According to r2SCAN, monoclinic Sr₃LaWN₅ (space group P2₁/c) has a unit cell volume (80 atoms) of 1459 Å³ and a volume per atom of 18.24 Å³.

According to rVV10, hexagonal Ta₄Ti₃ (space group P6/mmm) has a cell volume V (7 atoms) of 125.7 Å³ and a volume per atom of 17.96 Å³.

At the revTPSS level, orthorhombic CsB₃O₅ (space group P2₁2₁2₁) shows a volume of the conventional unit cell of 508.7 Å³ and a number of atoms in the cell of 36.

According to CHGNet 0.3.0 (machine-learned potential), cubic Cu (space group Fm3̄m) has a cell volume V of 47.32 Å³ and a number of atoms in the cell of 4.